{"formula": "W4Mo3", "sg": "C2/m", "xc": "r²SCAN", "cell volume V (Z = 2) [Å³]": 221.2}
{"formula": "γ-nickel", "xc": "RPBE", "cell volume V (4 atoms) [Å³]": 44.68, "volume per atom [Å³]": 11.17}
{"formula": "strontium cobalt vanadate", "sg": "I4_1cd", "xc": "r²SCAN+U", "cell volume V [Å³]": 1270, "number of formula units Z": 8}
{"formula": "Sc3Pb2N2", "sg": "P-3m1", "xc": "r²SCAN", "cell volume V (Z = 1) [Å³]": 123.4, "volume per atom [Å³]": 17.63}
{"formula": "Li2BaCaAs2", "sg": "P-3m1", "xc": "optB88-vdW", "cell volume V [Å³]": 142.4, "number of formula units Z": 1}
{"formula": "BaZn2GaSi", "sg": "I4mm", "xc": "TM", "remark": "doubtful: the cell isn't fully relaxed", "cell volume V (10 atoms) [Å³]": 202.9}
{"formula": "α-cristobalite-like carbon dioxide", "xc": "r²SCAN", "cell volume V (Z = 4) [Å³]": 89.91}
{"formula": "Cs2KScF6", "sg": "Fm-3m", "xc": "r²SCAN", "cell volume V [Å³]": 772.8, "number of formula units Z": 4}